Calculated properties

r²SCAN+U gives CrNbO4 [Pbcn] a per-atom electron population of the occupied Cr(3d) states of 4.1, a normalized first moment of the occupied Cr 3d projected density of states about the VBM of -2.23 eV, a per-atom electron population of the occupied Nb(4d) states of 2.5, a normalized first moment of the occupied Nb 4d projected density of states about the VBM of -4.56 eV, a per-atom electron population of the occupied O(2p) states of 4.9 and a normalized first moment of the occupied O 2p projected density of states about the VBM of -3.39 eV.
DFT-r2SCAN gives Y2Cu(SO4)2(TeO3)2 [P-1] a per-atom electron population of the occupied Te(5p) states of 1.9, a normalized first moment of the occupied Te 5p projected density of states about the VBM of -4.76 eV, a per-atom electron population of the occupied S(3p) states of 1.2, a normalized first moment of the occupied S 3p projected density of states about the VBM of -7.30 eV, a per-atom electron population of the occupied O(2p) states of 4.9 and a normalized first moment of the occupied O 2p projected density of states about the VBM of -3.68 eV.
DFT-r2SCAN predicts that SrTiGeO5 [P2_1/c] has a per-atom electron population of the occupied Ti(3d) states of 1.9, a normalized first moment of the occupied Ti 3d projected density of states about the VBM of -2.78 eV, a per-atom electron population of the occupied Ge(4s) states of 0.5, a normalized first moment of the occupied Ge 4s projected density of states about the VBM of -6.74 eV, a per-atom electron population of the occupied Ge(4p) states of 1.0 and a normalized first moment of the occupied Ge 4p projected density of states about the VBM of -3.86 eV.
DFT-r2SCAN gives Sc2IrAu [P4/mmm] a per-atom electron population of the occupied Sc(3d) states of 1.9, a Sc 3d-band center vs. E_F (occupied states) of -2.76 eV, a per-atom electron population of the occupied Ir(5d) states of 8.1, an Ir 5d-band center vs. E_F (occupied states) of -2.78 eV, a per-atom electron population of the occupied Au(5d) states of 9.6 and an Au 5d-band center vs. E_F (occupied states) of -5.56 eV.
r²SCAN+rVV10 predicts that In4SnTe3 [I4/mcm] has a per-atom electron population of the occupied Te(5s) states of 1.8, a Te 5s-band center vs. E_F (occupied states) of -11.51 eV, a per-atom electron population of the occupied Te(5p) states of 4.3 and a Te 5p-band center vs. E_F (occupied states) of -3.11 eV.
r²SCAN+U predicts that PuZrF7 [P2_1] has a per-atom electron population of the occupied F(2p) states of 5.5 and a normalized first moment of the occupied F 2p projected density of states about the VBM of -5.53 eV.
r²SCAN+rVV10 predicts that Sr6Te3Se2S [C2/m] has a per-atom electron population of the occupied S(3p) states of 5.4 and a normalized first moment of the occupied S 3p projected density of states about the VBM of -1.93 eV.
DFT-r2SCAN gives Y5Au4In [P4/mmm] a per-atom electron population of the occupied In(5p) states of 2.4 and an In 5p-band center vs. E_F (occupied states) of -2.12 eV.
r²SCAN+rVV10 predicts that C26H22N4O10Zn2 [P-1] has a per-atom electron population of the occupied C(2p) states of 2.6, a normalized first moment of the occupied C 2p projected density of states about the VBM of -5.28 eV, a per-atom electron population of the occupied O(2p) states of 4.7 and a normalized first moment of the occupied O 2p projected density of states about the VBM of -3.79 eV.
DFT-r2SCAN predicts that Ni2Pt3Ga3 [P6_3/mcm] has a per-atom electron population of the occupied Ni(3d) states of 8.9, a Ni 3d-band center vs. E_F (occupied states) of -1.73 eV, a per-atom electron population of the occupied Pt(5d) states of 9.0, a Pt 5d-band center vs. E_F (occupied states) of -3.43 eV, a per-atom electron population of the occupied Ga(4s) states of 1.1 and a Ga 4s-band center vs. E_F (occupied states) of -7.76 eV.
DFT-r2SCAN gives BaNb(BO3)2 [R-3] a per-atom electron population of the occupied Ba(5p) states of 5.9, a normalized first moment of the occupied Ba 5p projected density of states about the VBM of -14.21 eV, a per-atom electron population of the occupied Nb(4d) states of 2.8, a normalized first moment of the occupied Nb 4d projected density of states about the VBM of -5.60 eV, a per-atom electron population of the occupied B(2p) states of 1.0 and a normalized first moment of the occupied B 2p projected density of states about the VBM of -7.93 eV.
r²SCAN+rVV10 predicts that Cs8Sb2Te [Immm] has a per-atom electron population of the occupied Te(5s) states of 1.9, a normalized first moment of the occupied Te 5s projected density of states about the VBM of -10.42 eV, a per-atom electron population of the occupied Te(5p) states of 5.3 and a normalized first moment of the occupied Te 5p projected density of states about the VBM of -1.94 eV.
DFT-r2SCAN predicts that SrZr(AsO4)2 [P-3m1] has a per-atom electron population of the occupied Zr(4d) states of 1.7, a normalized first moment of the occupied Zr 4d projected density of states about the VBM of -3.85 eV, a per-atom electron population of the occupied As(4s) states of 0.5, a normalized first moment of the occupied As 4s projected density of states about the VBM of -8.38 eV, a per-atom electron population of the occupied As(4p) states of 1.1 and a normalized first moment of the occupied As 4p projected density of states about the VBM of -4.63 eV.
r²SCAN+U gives LuFe2O4 [C2/m] a per-atom electron population of the occupied O(2p) states of 5.1 and an O 2p-band center vs. E_F (occupied states) of -4.91 eV.
DFT-r2SCAN predicts that La3Pd8Ga3 [C2/m] has a per-atom electron population of the occupied Ga(4s) states of 1.2, a Ga 4s-band center vs. E_F (occupied states) of -6.72 eV, a per-atom electron population of the occupied Ga(4p) states of 2.0 and a Ga 4p-band center vs. E_F (occupied states) of -2.98 eV.
DFT-r2SCAN gives Bi2InGaO6 [P2_1/c] a per-atom electron population of the occupied In(5p) states of 0.8, a normalized first moment of the occupied In 5p projected density of states about the VBM of -4.11 eV, a per-atom electron population of the occupied Ga(4s) states of 0.5, a normalized first moment of the occupied Ga 4s projected density of states about the VBM of -6.18 eV, a per-atom electron population of the occupied Ga(4p) states of 0.7 and a normalized first moment of the occupied Ga 4p projected density of states about the VBM of -4.17 eV.